First-principles data

Calculations on VHf2Se4S2 (C2/m) with r2SCAN meta-GGA (remark: another spin order may be lower) yield a magnetic moment of 1.09 μB/formula unit.

Calculations on cubic antiperovskite Mg3AsN with r2SCAN+rVV10 yield a magnetic moment of 0.00 μB/formula unit.

Calculations on FeMoSi2 (P2_1) with DFT (PBEsol) yield a magnetic moment of 0.28 μB/formula unit.

With DFT (PBE), we obtain for ScFe2Co2Ge2 (Pnnm) (remark: another spin order may be lower) a magnetic moment of 6.2 μB/formula unit.

Calculations on SrCa(CO3)2 (Pmc2_1) with r2SCAN meta-GGA yield a magnetic moment of 0.00 μB/formula unit.

Calculations on Fe2CoNi2Pt (P4/mmm) with r2SCAN meta-GGA yield a magnetic moment of 9.73 μB/formula unit.

Calculations on Mo8FeW (P-1) with DFT (PBEsol) (remark: not the ground state) yield a magnetic moment of 2.54 μB/formula unit.

Calculations on Sm-211 (BaSm2CuO5) with revPBE+D3 (remark: in its own antiferromagnetic order; 4f moments left out) yield a magnetic moment of 0.00 μB/formula unit.

With HSEsol, we obtain for Be8Cd7PbGe16P32 (I-4) a magnetic moment of 0.00 μB/formula unit.

Calculations on MnCo5 (P-62m) with r2SCAN meta-GGA yield a magnetic moment of 12.53 μB/formula unit.

With r2SCAN meta-GGA, we obtain for ZnBeSe2 (Pmn2_1) a magnetic moment of 0.00 μB/formula unit.

Calculations on InTa2Se4 (Imm2) with r2SCAN+rVV10 yield a magnetic moment of 0.00 μB/formula unit.

Calculations on CaMnSb2 (P4/nmm) with optB86b-vdW (remark: not the ground state) yield a magnetic moment of 3.03 μB/formula unit.

Calculations on Li3CoRh2O6 (C2/m) with r2SCAN+U yield a magnetic moment of 0.00 μB/formula unit.

Calculations on NdCuAl3 (I4mm) with r2SCAN meta-GGA (remark: other calculations of this phase find no net moment) yield a magnetic moment of 3.23 μB/formula unit.

With r2SCAN meta-GGA, we obtain for Y3TaPd12 (P4/mmm) a magnetic moment of 0.00 μB/formula unit.

With HSE06 hybrid DFT, we obtain for VPt3Se5Te3 (P3m1) (remark: another spin order may be lower) a magnetic moment of 1.72 μB/formula unit.

With r2SCAN+U, we obtain for Mn4O5(OH)3 (P1) a magnetic moment of 0.00 μB/formula unit.

Calculations on L10 NiPt (P4/mmm) with rev-vdW-DF2 yield a magnetic moment of 0.97 μB/formula unit.

With r2SCAN+U, we obtain for GdNi3O6 (C2/m) (remark: the magnetic order is undecided) a magnetic moment of 0.00 μB/formula unit.

With r2SCAN+U, we obtain for NaTlUCl6 (P-31c) a magnetic moment of 2.00 μB/formula unit.

Calculations on Ru2Ir4CoCu (C222) with DFT-LDA yield a magnetic moment of 0.00 μB/formula unit.

Calculations on MnBr2Cl (Ama2) with HSE06 hybrid DFT (remark: another spin order may be lower) yield a magnetic moment of 4.0 μB/formula unit.

With r2SCAN meta-GGA, we obtain for Sr2CuNiO3Se (P4/nmm) (remark: another spin order may be lower) a magnetic moment of 1.23 μB/formula unit.